Computed values

With DFT (PBEsol), we obtain for Zn4OSe3 in R3m a unit cell volume (hexagonal axes) of 469.3 Å³, a number of atoms in the cell of 24 and a volume per atom of 19.55 Å³. With optPBE-vdW, we obtain for TiSb$_3$P in Pm a unit cell volume of 125.2 Å³ and a number of atoms in the cell of 5. With r2SCAN+U, we obtain for NiWO$_4$ in P2$_1$2$_1$2 a unit cell volume (12 atoms) of 129.2 Å³. Calculations on TaNiP in P63/mmc with SCAN yield a unit cell volume of 78.53 Å³ and a number of atoms in the cell of 6. Calculations on hexagonal VSi$_2$ with PET-OMat-S (machine-learned potential) yield a unit cell volume (Z = 3) of 115.3 Å³. With r2SCAN+rVV10, we obtain for Mg$_{32}$OTe$_{31}$ in P$\bar{4}$3m a unit cell volume of 2070 Å³ and a number of atoms in the cell of 64. With MACE-MPA-0+D3(BJ) (machine-learned potential), we obtain for zincblende CaO a unit cell volume (8 atoms) of 143.9 Å³ and a volume per atom of 17.99 Å³. Calculations on Sn$_3$S$_2$Se$_4$ in P3m1 with r2SCAN+D3(BJ) yield a unit cell volume of 226.5 Å³, a number of atoms in the cell of 9 and a volume per atom of 25.17 Å³.